First-principles data

DFT-r2SCAN gives monoclinic Au3O2(CO3)2 (#14) an energy above hull (E_hull) of 30 meV per atom, an E_coh of 4.38 eV/atom, a ρ of 6.95 g cm⁻³ and a formation energy with SOC of -0.687 eV/atom. DFT-r2SCAN predicts that hexagonal Tb3FeAlS7 (#173) has a minimum Al–S interatomic distance of 2.23 angstrom, a minimum Fe–S interatomic distance of 2.48 angstrom and a minimum Tb–S interatomic distance of 2.76 angstrom. DFT-HSE06 gives tetragonal Fe2Si (diiron silicide) (#123) a computed VBM–CBM gap of 0.00 eV. DFT-r2SCAN gives tetragonal LaNiPtAl2 (#129) a computed VBM–CBM gap of 0.00 eV.